Simulation summary

[LDA] NaCl-type cesium chloride: unit-cell volume = 306.7 Å³, number of atoms in the cell = 8
[r2SCAN] NaRbSeO4 in #173: unit-cell volume (14 atoms) = 263.9 Å³
[PBEsol] Al3V3N8 (aluminum vanadium nitride) in #6: unit-cell volume = 168.4 Å³, number of atoms in the cell = 14, volume per atom = 12.03 Å³
[vdW-DF3-opt2] Cs2AgBr4 in I4/mmm: unit-cell volume = 505.8 Å³, number of formula units Z = 2
[PET-MAD-S 1.6 (machine-learned potential)] AlGa3As2Sb2 in #156: unit-cell volume = 206.8 Å³, number of formula units Z = 1
[r2SCAN] RuRhP (ruthenium rhodium phosphide) in #62: unit-cell volume = 159.2 Å³, number of formula units Z = 4, volume per atom = 13.27 Å³
[r2SCAN+rVV10] C18H13NO4 in #2: unit-cell volume (Z = 2) = 664.6 Å³
[PBEsol] Zr2TaNbO8F2 in P2: unit-cell volume = 184.3 Å³, number of atoms in the cell = 14
[PBEsol] Zn3TeS2 in #36: unit-cell volume = 523.5 Å³, number of atoms in the cell = 24
[r2SCAN] Al2In2AsSb3 in #160: unit-cell volume (hexagonal axes, 24 atoms) = 732.6 Å³
[r2SCAN] Ba3GeI2 in #12: unit-cell volume (Z = 4) = 1075 Å³
[rigid-ion Morse (force field)] BaAl2ZrO6 in I-42m: unit-cell volume = 216.5 Å³, number of formula units Z = 2, volume per atom = 10.83 Å³
[r2SCAN+rVV10] Cu2TiSe3 (copper titanium selenide) in #21: unit-cell volume (Z = 4) = 517.0 Å³, volume per atom = 21.54 Å³
[PBEsol] hexagonal close-packed strontium: unit-cell volume (2 atoms) = 104.8 Å³
[PBEsol0] cesium tin bromide in #140: unit-cell volume = 755.5 Å³, number of atoms in the cell = 20
[PBE+D3(BJ)] GaInSSe in #156: unit-cell volume = 202.8 Å³, number of formula units Z = 2, volume per atom = 25.35 Å³
[r2SCAN] Ti3SiC in Pm-3m: unit-cell volume (Z = 1) = 69.60 Å³
[PET-OMAD-S (machine-learned potential)] PbBePAs in #24: unit-cell volume = 346.0 Å³, number of formula units Z = 4, volume per atom = 21.62 Å³
[PET-OMat-S (machine-learned potential)] CePdAs2 in P4/nmm: unit-cell volume (8 atoms) = 161.8 Å³
[optPBE-vdW] VMn3In2C2 (vanadium manganese indium carbide) in #156: unit-cell volume = 105.4 Å³, number of atoms in the cell = 8
[LDA] half-Heusler BiPtLu: unit-cell volume (Z = 4) = 277.1 Å³, volume per atom = 23.09 Å³
[CHGNet 0.3.0 (machine-learned potential)] Hf2N2O in #12: unit-cell volume (Z = 6) = 360.6 Å³, volume per atom = 12.02 Å³
[PBEsol] SnSi2HfO8 in #47: unit-cell volume = 121.2 Å³, number of formula units Z = 1
[HSE06] InGa5As6 (indium gallium arsenide) in #156: unit-cell volume (Z = 1) = 286.2 Å³
[r2SCAN] EuPtSb (europium platinum antimonide) in #62: unit-cell volume (Z = 4) = 280.6 Å³
[PBE] SrCaBr4 (strontium calcium bromide) in #166: unit-cell volume (hexagonal axes) = 586.2 Å³, number of formula units Z = 3, volume per atom = 32.57 Å³
[rev-vdW-DF2] MgGe3O4 in #107: unit-cell volume = 232.3 Å³, number of atoms in the cell = 16, volume per atom = 14.52 Å³
[r2SCAN] BiHfTi2O8 in P-42m: unit-cell volume = 322.6 Å³, number of formula units Z = 2
[PBEsol] intermetallic WNb in #221: unit-cell volume = 32.99 Å³, number of atoms in the cell = 2
[PET-OMat-S (machine-learned potential)] Ca4N2ClI in #187: unit-cell volume = 170.1 Å³, number of atoms in the cell = 8
[LAK] CsRbLa2O4 (cesium rubidium lanthanum oxide) in #187: unit-cell volume (8 atoms) = 167.8 Å³
[PBEsol] beta-NiZn in Pm-3m: unit-cell volume = 22.97 Å³, number of atoms in the cell = 2